{"formula": "Cu-Cd compound CuCd2", "sg": "Fm-3m, #225", "xc": "PET-OMAD-S (machine-learned potential)", "maximum phonon frequency at Γ (simulation cell) [cm^-1]": 181.7}
{"formula": "Cd5HgS6 (cadmium mercury sulfide)", "sg": "P1, #1", "xc": "HSE06+D3(BJ)", "maximum phonon frequency at Γ (simulation cell) [cm^-1]": 326.5}
{"formula": "Sr2MgAs2", "sg": "Cmc21", "xc": "DFT (r2SCAN)", "maximum phonon frequency at Γ (simulation cell) [cm^-1]": 281.9}
{"formula": "CuAu-I-type MnPd", "case": "+0.5% equibiaxial strain in (001)", "xc": "PET-OMat-S (machine-learned potential)", "remark": "doubtful: it relaxed to a cell whose proportions differ from the given one's by over 8%", "maximum phonon frequency at Γ (simulation cell) [cm^-1]": 206.5, "ΔE vs. the undeformed cell [meV per atom]": 0.047, "mean in-plane normal stress in the tension-positive convention [GPa]": 0.105}